{"compound": "Li-Be-Sn compound Li2BeSn", "space_group": "F-43m", "method": "SevenNet-0 (machine-learned potential)", "unit-cell volume [Å³]": 237.2, "number of formula units Z": 4}
{"compound": "thallium strontium tin telluride Tl2SrSnTe4", "space_group": "I-42m", "method": "HSE12s", "unit-cell volume (Z = 2) [Å³]": 567.8}
{"compound": "Fe2O3", "space_group": "R-3c", "method": "MACE-MPA-0 (machine-learned potential)", "unit-cell volume (hexagonal axes) [Å³]": 327.3, "number of formula units Z": 6}
{"compound": "tungsten ruthenium carbide W6RuC7", "space_group": "P-6", "method": "r²SCAN", "unit-cell volume (Z = 1) [Å³]": 144.5}
{"compound": "platinum nickel silicide PtNi3Si4", "space_group": "Pm", "method": "r²SCAN", "unit-cell volume [Å³]": 203.9, "number of formula units Z": 2}
{"compound": "O2Si", "space_group": "I4_132", "method": "GGA-PBE", "unit-cell volume [Å³]": 965.2, "number of formula units Z": 12}
{"compound": "L1₁-ordered CuPt", "method": "MEAM (force field)", "unit-cell volume (hexagonal axes) [Å³]": 82.90, "number of atoms in the cell": 6, "volume per atom [Å³]": 13.82}
{"compound": "ordered Sn0.5Ge0.5Te0.25Se0.75", "space_group": "Pm", "method": "LDA", "unit-cell volume (8 atoms) [Å³]": 200.8}
{"compound": "chalcopyrite As2SiZn", "method": "r2SCAN+rVV10", "unit-cell volume [Å³]": 339.8, "number of formula units Z": 4, "volume per atom [Å³]": 21.24}
{"compound": "tungsten cobalt phosphide W4CoP", "space_group": "P4/mcc", "method": "GGA-PBEsol", "unit-cell volume [Å³]": 165.6, "number of atoms in the cell": 12}
{"compound": "rhenium titanium selenide ReTiSe4", "space_group": "Cmmm", "method": "r²SCAN", "unit-cell volume [Å³]": 259.7, "number of atoms in the cell": 12, "volume per atom [Å³]": 21.64}
{"compound": "iron copper nitride Fe3CuN", "space_group": "Pm-3m", "method": "GGA-PBEsol", "unit-cell volume (Z = 1) [Å³]": 50.30, "volume per atom [Å³]": 10.06}
{"compound": "Al2AsSb", "space_group": "P3m1", "method": "PBE+D3(BJ)", "unit-cell volume [Å³]": 103.1, "number of formula units Z": 1}
{"compound": "hafnium niobium carbide HfNb2C2", "space_group": "C2/m", "method": "HISS", "unit-cell volume (10 atoms) [Å³]": 136.4, "volume per atom [Å³]": 13.64}
{"compound": "magnesium zinc oxide MgZn2O3", "space_group": "I-4m2", "method": "PET-OMat-S (machine-learned potential)", "unit-cell volume (12 atoms) [Å³]": 148.1, "volume per atom [Å³]": 12.34}
{"compound": "scandium cobalt boride Sc2Co7B3", "space_group": "P6/mmm", "method": "GGA-PBE", "unit-cell volume [Å³]": 262.6, "number of atoms in the cell": 24}
{"compound": "titanium tantalum aluminum carbide TiTa2AlC2", "space_group": "P3m1", "method": "PET-MAD-S 1.6 (machine-learned potential)", "unit-cell volume (12 atoms) [Å³]": 156.0, "volume per atom [Å³]": 13.00}
{"compound": "Cr-Ni-Ga compound CrNi2Ga2", "space_group": "P4/nmm", "method": "r²SCAN", "unit-cell volume (20 atoms) [Å³]": 244.2}
{"compound": "Au-Ag compound Au2Ag3", "space_group": "Immm", "method": "PET-OMAD-S (machine-learned potential)", "unit-cell volume (10 atoms) [Å³]": 167.3, "volume per atom [Å³]": 16.73}
{"compound": "scandium gallium silicide Sc2GaSi2", "space_group": "P4/mbm", "method": "optPBE-vdW", "unit-cell volume (Z = 2) [Å³]": 177.5}
{"compound": "indium gold copper antimonide InAuCuSb", "space_group": "P3m1", "method": "GGA-PBEsol", "unit-cell volume [Å³]": 81.08, "number of atoms in the cell": 4, "volume per atom [Å³]": 20.27}
{"compound": "OSe3Te", "space_group": "P1", "method": "r²SCAN", "unit-cell volume (Z = 2) [Å³]": 277.5}
{"compound": "Ag2HfSeO6", "space_group": "Fm-3m", "method": "GGA-PBEsol", "unit-cell volume [Å³]": 451.3, "number of formula units Z": 4, "volume per atom [Å³]": 11.28}
{"compound": "Ge3Si", "space_group": "P-4m2", "method": "GGA-PBEsol", "unit-cell volume [Å³]": 87.93, "number of formula units Z": 1, "volume per atom [Å³]": 21.98}
{"compound": "platinum telluride PtTe", "space_group": "R-3m", "method": "r²SCAN", "unit-cell volume (hexagonal axes, Z = 6) [Å³]": 297.4}
{"compound": "vanadium nickel silicide VNiSi", "space_group": "F-43m", "method": "GGA-PBEsol", "unit-cell volume (Z = 4) [Å³]": 160.2}
{"compound": "AuBiZr2O6", "space_group": "P4/mmm", "method": "MACE-MPA-0 (machine-learned potential)", "unit-cell volume [Å³]": 142.7, "number of atoms in the cell": 10}
{"compound": "barium tantalum molybdenum phosphide Ba2TaMo3P4", "space_group": "P4_2/mcm", "method": "GGA-PBE", "unit-cell volume [Å³]": 425.4, "number of atoms in the cell": 20}
{"compound": "silver calcium phosphide Ag4CaP2", "space_group": "R-3m", "method": "TM", "unit-cell volume (hexagonal axes, Z = 3) [Å³]": 380.6, "volume per atom [Å³]": 18.12}
{"compound": "calcium arsenide Ca3As2", "space_group": "P-4m2", "method": "r2SCAN+rVV10", "unit-cell volume [Å³]": 139.0, "number of atoms in the cell": 5}
{"compound": "C3H3BrN2S3", "space_group": "P2_1/m", "method": "r2SCAN+D3(BJ)+SOC", "unit-cell volume (24 atoms) [Å³]": 390.9}
{"compound": "ordered Sc0.5Al0.5N", "space_group": "Pmn2_1", "method": "MACE-MPA-0+D3(BJ) (machine-learned potential)", "unit-cell volume (8 atoms) [Å³]": 93.39}